| crystal | symmetry | system | theory | remark | result |
|---|---|---|---|---|---|
| gold gallium zirconium oxide AuGaZrO$_{4}$ | C2/c | - | r2SCAN | - | enthalpy of formation -2.26 eV/atom |
| Sr-Cu-In compound SrCu$_{2}$In$_{4}$ | Pnma | - | r2SCAN | - | EFG V$_{zz}$ (Sr) 2.66 ×10²¹ V/m²; EFG asymmetry (Sr) 0.88; Sr quadrupolar coupling constant C$_{Q}$ (absolute value) 19.6 MHz; highest pure quadrupole resonance frequency of strontium 3.06 MHz |
| yttrium manganese ruthenium phosphide YMnRuP$_{2}$ | I$\bar{4}$m2 | - | HSE06 | - | atomic volume 14.7 Å3/atom |
| Ag-Cu-Zn compound AgCuZn$_{2}$ | I$\bar{4}$m2 | (100) face, 5.6 Å film | r2SCAN | - | WF 4.37 eV |
| cubic inverse perovskite Ca$_{3}$SiO | - | CB electrons | r2SCAN with spin–orbit coupling | The undoped crystal's own electrons and holes change the coefficient by 10 μV/K or more up to 10¹⁸ per cm³ at 300 K, up to 10¹⁹ at 600 K and up to 10¹⁹ at 900 K, and the second set's often at heavier doping and lower temperature too. Those values, of which some even have their sign reversed, hang on the gap, and on giving electrons and holes the same relaxation time. r2SCAN usually makes a gap too narrow. HSE06 gives these bands a gap of 0.46 eV | Seebeck coefficient at 300 K and a carrier concentration of 1e+18 cm⁻³ -300 uV/K; Seebeck coefficient at 300 K and a carrier concentration of 1e+19 cm⁻³ -142 uV/K; Seebeck coefficient at 300 K and a carrier concentration of 1e+20 cm⁻³ -52 uV/K |
| Sr2Zn3(PO4)2(TeO3)2 | P21/c | electrons | r2SCAN with spin–orbit coupling | - | maximum power factor per unit relaxation time (PF/τ) at 300 K 4.8 ×10¹⁰ W/(m K² s); maximum power factor per unit relaxation time (PF/τ) at 600 K 11 ×10¹⁰ W/(m K² s); maximum power factor per unit relaxation time (PF/τ) at 900 K 14 ×10¹⁰ W/(m K² s) |
| Sc$_{4}$GeS$_{2}$ | I4/mmm | (100) face | r2SCAN | - | surface formation energy 0.76 J m-2 |
| HfCuAl2 | Cmcm | - | r2SCAN | - | plasma energy ħω_p 3.44 eV; rms Fermi velocity ⟨v_F²⟩^(1/2) 3.39 ×10⁵ m/s; ρ·λ 15.8 ×10⁻¹⁶ Ω m²; lowest Drude plasma frequency 3.16 eV; ω$_{p}$,max 3.60 eV; ρ$_{0λ}$ along the best axis 13.3 ×10⁻¹⁶ Ω m² |
| Sc-Zr-Co compound Sc$_{4}$ZrCo$_{5}$ | P4/mmm | - | r2SCAN | - | unscreened free-carrier plasma energy ħω_p 4.26 eV; minimum principal-axis bare plasma energy ħω_p,min 4.12 eV; energy of the lowest-lying plasmon 13.81 eV; α$_{s}$ (opaque sample) 50 %; luminous transmittance of a 10 nm thick film 24 %; hyperbolic bandwidth 0.00 eV |
| Ag$_{2}$BeGeSe$_{4}$ | I$\bar{4}$ | p-type carriers | r2SCAN with spin–orbit coupling | The undoped crystal's own electrons and holes change the coefficient by 10 μV/K or more up to 10¹⁸ per cm³ at 900 K, and the second set's often at heavier doping and lower temperature too. Those values hang on the gap, and on giving electrons and holes the same relaxation time. r2SCAN usually makes a gap too narrow. HSE06 gives these bands a gap of 1.63 eV | Seebeck coefficient at 900 K and a carrier concentration of 1e+18 cm⁻³ 719 uV/K; Seebeck coefficient at 900 K and a carrier concentration of 1e+19 cm⁻³ 556 uV/K; Seebeck coefficient at 900 K and a carrier concentration of 1e+20 cm⁻³ 362 uV/K; Seebeck coefficient at 900 K and a carrier concentration of 1e+21 cm⁻³ 181 uV/K |
| Ba8MnGe | P4/nmm | wavelength: 555, thickness: 10 | r2SCAN | - | lowest principal plasma energy 0.12 eV; plasma frequency anisotropy ω$_{p}$,mid/ω$_{p}$,max along the principal axes 1; power reflection coefficient at 555 nm 49 %; −Re(ε)/Im(ε) at a wavelength of 555 nm 0.46; CIE 1976 lightness (L*) 75; a* -1 |
| calcium orthoplumbate | I4/mmm | on the lattice of Ca2ZrO4 | HSE06 | - | calculated smallest valence-to-conduction band gap at the same k-point 3.617 eV; hole effective mass (harmonic mean over directions) 0.535 m0 |